Simulation summary

orthorhombic perovskite ScLaO3, temp. 600 K by DFT-r2SCAN => κL along a 2.5 W/m-K, phonon thermal conductivity along b 2.7 W/m-K, c-axis lattice thermal conductivity 2.9 W/m-K
Pd7Mn3 in C2/m, (010) face, Pd7Mn3 termination above Pd7Mn3 by DFT-r2SCAN => isotropic surface stress f (tensile positive) 1.8 N/m
Sn4Cu2Ni in C2/m, (010) face, 10.3 Å thick film by BEEF-vdW => electronic DOS in a window of about ±0.2 eV centered on the Fermi energy 0.409 states/eV per atom
Tl3Fe2Cl9 in P-3m1 by r2SCAN+U+rVV10 => magnitude of ms(Fe) with SOC 3.96 Bohr magnetons
ZnSc2Se in Cmcm by DFT-r2SCAN => average volume of scandium atoms by Bader partitioning 12.3 Å³, average volume of zinc atoms by Bader partitioning 25.8 Å³, average volume of selenium atoms by Bader partitioning 29.0 Å³
Sn3Pt4CaBa2 in P-4m2 by DFT-r2SCAN => unscreened plasma energy of the conduction electrons 3.43 eV, minimum unscreened plasma energy over polarizations 2.73 eV, lowest plasmon energy 11.71 eV, quasi-static Q_LSPR (−ε1/ε2) at 633 nm 0.50, solar absorptance of an opaque sample 45 %, fraction of daylight transmitted by a 10-nm-thick film 44 %
BiSr3Br3 in Pm-3m by SG4 => wavenumber of the lowest-lying optical phonon at the Brillouin zone centre (negative if imaginary) 36.23 cm-1, average high-frequency dielectric constant 5.265, mean long-wavelength refractive index 2.295, optical birefringence (extraordinary minus ordinary) 0.000
ordered W0.25Mo0.75O2 in Immm, cell parameters taken from WTi3O8 by DFT-HSE06 => computed band gap 0.0 eV
bronze-phase TiO2, point defect Al_Ti, Wyck. 4i, x/a = 0.19, y/b = 0, z/c = 0.78 by r2SCAN with HSE06 band edges (remark: further charges may be stable) => 0–0 transition energy for electron capture starting from charge state 0 3.24 eV, dFC (electron capture, initial charge state 0) 1.40 eV, average phonon energy ⟨ħω⟩ for electron trapping at a defect of charge 0 65 meV, Huang–Rhys factor S (lower bound, electron capture, q = 0) 21.4, classical barrier for electron capture by multiphonon emission at a center of charge 0 0.61 eV, Eem (radiative e⁻ capture, initial charge 0) 1.85 eV
SeO2Br2 in P4/mmm, cell parameters taken from TeO2Br2 by mBEEF => electronic DOS in a window of about ±0.2 eV centered on the Fermi energy 0.690 states/eV per atom
Ag4Be2SiGeSe8 in Amm2 by DFT-r2SCAN => ρ_calc 5.399 g/cc, mean distance to the closest neighbouring atom 2.377 Å, cell parameter a 7.559 Å, length of lattice vector b 7.556 Å, length of lattice vector c 12.73 Å, average nearest-neighbor distance at the 4-coordinate Se site 2.479 Å
Mo2CaO4 in Pnma by r2SCAN+U => formation energy relative to the convex hull 0.0 meV/atom, ρ_calc 5.89 g/cc
C16H16N4O4 in P-1 by r2SCAN+rVV10 => average volume of carbon atoms by Bader partitioning 9.1 Å³, average volume of hydrogen atoms by Bader partitioning 4.0 Å³, average volume of oxygen atoms by Bader partitioning 16.2 Å³, average volume of nitrogen atoms by Bader partitioning 15.4 Å³
PbAs2O6 in P-31m, (0001) face by DFT-r2SCAN => E_surf 0.5 J m-2
SmRbSe2 in R-3m, point defect As_Se by the study of a defect (r2SCAN+rVV10, against HSE06's band edges, with one trapped carrier's self-interaction removed) => defect formation energy E_f (EF at midgap, most favorable chemical potentials) 1.00 eV
Ba2NiReO6 in Fm-3m by DFT-r2SCAN => formation energy relative to the convex hull 31 meV/atom, cohesive energy per atom 5.64 eV/atom, ρ_calc 7.85 g/cc, formation energy with SOC -2.312 eV/atom